With DFT (LDA), we obtain for CaPbCl4 (P4/mmm) a formation energy of -2.0 eV/atom.